Simulation summary

crystal; symmetry; functional; remark; result
sodium bismuth sulfide NaBiS2; Cmmm, #65; PET-OMAD-S (machine-learned potential); -; unit-cell volume (Z = 8) 747.5 Å³
A15 Mo3Sn; Pm-3n, #223; r2SCAN+SOC; -; unit cell volume (8 atoms) 132.2 Å³
gallium aluminum phosphide GaAl2P3; P3m1, #156; DFT (PBEsol); -; "volume of the conventional unit cell 122.1 Å³; number of formula units Z 1"
MgZnSSe; P3m1; MACE-MPA-0 (machine-learned potential); -; cell volume (4 atoms) 94.17 Å³
CuAu-type InGaAs2; -; SCAN; -; "unit-cell volume 101.8 Å³; number of formula units Z 1; volume per atom 25.46 Å³"
AuBS2; P2_1, #4; DFT-LDA; -; "unit cell volume (8 atoms) 135.2 Å³; volume per atom 16.90 Å³"
plutonium cobalt hydride PuCoH8; Fm-3m, #225; r2SCAN meta-GGA; -; "unit cell volume 260.8 Å³; number of atoms in the cell 40; volume per atom 6.520 Å³"
YNi3Mn2; P6/mmm; MACE-MPA-0 (machine-learned potential); -; "volume of the conventional unit cell (6 atoms) 89.01 Å³; volume per atom 14.84 Å³"
Fe-Ni compound Fe2Ni; C2/m, #12; r2SCAN meta-GGA; -; "cell volume V 137.8 Å³; number of atoms in the cell 12; volume per atom 11.48 Å³"
LuAg2; I4/mmm; PET-OMAD-S (machine-learned potential); -; "unit cell volume (Z = 2) 118.3 Å³; volume per atom 19.72 Å³"
ordered Mg0.5Zn0.5O; Cmmm, #65; DFT (PBEsol); -; "unit cell volume 198.2 Å³; number of atoms in the cell 16"
V2CGe; P6_3/mmc, #194; DFT (PBEsol); -; unit cell volume (8 atoms) 92.26 Å³
C; Fmmm, #69; rev-vdW-DF2; -; unit-cell volume (8 atoms) 70.33 Å³
yttrium silver indium sulfide YAg2InS4; Imma, #74; r2SCAN meta-GGA; -; "conventional cell volume 666.2 Å³; number of atoms in the cell 32"
ordered Ge0.25Si0.75; C2/m, #12; r2SCAN meta-GGA; -; "volume of the conventional unit cell 331.8 Å³; number of atoms in the cell 16"
FeCrO2(OH)2; Pm, #6; r2SCAN+rVV10; -; "cell volume V (8 atoms) 63.84 Å³; volume per atom 7.980 Å³"
La2Pt2Cd; C2/m; PET-MAD-S 1.6 (machine-learned potential); -; "unit cell volume 241.0 Å³; number of atoms in the cell 10"
Gd2SbO2; I4/mmm; DFT (PBEsol); -; unit cell volume (Z = 2) 195.8 Å³
yttrium platinum tin germanide YPt7Sn2Ge2; I4/mmm, #139; r2SCAN meta-GGA; -; "unit cell volume 476.2 Å³; number of atoms in the cell 24"
BaZnO2; Pnma; PET-OMAD-S (machine-learned potential); -; "unit cell volume 256.8 Å³; number of formula units Z 4"
GeSSe; P-3m1, #164; DFT-LDA; -; "volume of the unit cell 120.7 Å³; number of formula units Z 2"
zirconium rhodium boride Zr2RhB5; R-3m, #166; r2SCAN meta-GGA; -; "cell volume (hexagonal axes) 493.0 Å³; number of formula units Z 6; volume per atom 10.27 Å³"
Hf3NbO8; Cmmm; MACE-MPA-0 (machine-learned potential); -; "unit cell volume 259.5 Å³; number of atoms in the cell 24"
YNi2B2C; I4/mmm, #139; DFT (PBEsol); -; "cell volume 126.7 Å³; number of formula units Z 2"
wurtzite AlP; P63mc; PET-OMat-S (machine-learned potential); -; unit cell volume (Z = 2) 83.55 Å³
L21-TiNi2Al; -; MACE-MPA-0 (machine-learned potential); -; "unit cell volume 203.4 Å³; number of atoms in the cell 16; volume per atom 12.71 Å³"
BaSeAsPO8; Cm, #8; DFT (PBEsol); -; "cell volume 346.8 Å³; number of formula units Z 2; volume per atom 14.45 Å³"
Nb-Sn compound Nb7Sn; I4/mmm, #139; r2SCAN meta-GGA; -; volume of the unit cell (Z = 2) 295.8 Å³
PbAt2; P6_3mc, #186; r2SCAN+rVV10; -; "volume of the conventional unit cell 268.5 Å³; number of formula units Z 2"
body-centered cubic Ta; -; r2SCANh; -; conventional cell volume (2 atoms) 35.92 Å³
AuTe2I; Pmma, #51; r2SCAN+rVV10; -; cell volume V (8 atoms) 247.8 Å³
calcium zirconium cadmium antimonide CaZrCd4Sb4; P2/m, #10; PET-OMAD-S (machine-learned potential); doubtful: it relaxed to a cell whose proportions differ from the given one's by over 8%; "cell volume V 264.0 Å³; number of atoms in the cell 10"